r2SCAN+U gives Eu2CaAsBr3 (P4/mmm, tetragonal) a mean spins with what they induce (Eu) of 6.97 μB. r2SCAN gives BaLaIn (P4/nmm) a mean spins with what they induce (La) of 0.54 μB. r2SCAN+rVV10 gives MnGeOSe (P4/nmm, tetragonal) a mean spins with what they induce (Mn) of 5 μB. r2SCAN+U predicts that TlMnGaF6 (P312) has a mean spins with what they induce (Mn) of 5 μB. r2SCAN+U gives WMnSr2O6 (C2/m, monoclinic) a mean spins with what they induce (Mn) of 5 μB. r2SCAN+U gives MnCrTiO6 (P42nm) a mean spins with what they induce (Mn) of 3 μB and a mean spins with what they induce (Cr) of 2 μB. r2SCAN+U predicts that BaMnSe2O8 (R-3, rhombohedral) has a mean spins with what they induce (Mn) of 5 μB. r2SCAN predicts that RuLi2TeO6 (Pnn2, orthorhombic) has a mean spins with what they induce (Ru) of 1.99 μB. r2SCAN predicts that PaMn2Tl3S6 (C2/m, monoclinic) has a mean spins with what they induce (Mn) of 5 μB. r2SCAN+U gives YTiP2O8 (C2, monoclinic) a mean spins with what they induce (Ti) of 1 μB. r2SCAN gives CuAc2O4 (I4/mmm, tetragonal) a mean spins with what they induce (Cu) of 0.64 μB. r2SCAN predicts that GaCo3Mo2 (P63/mmc, hexagonal) has a mean spins with what they induce (Co) of 2.04 μB.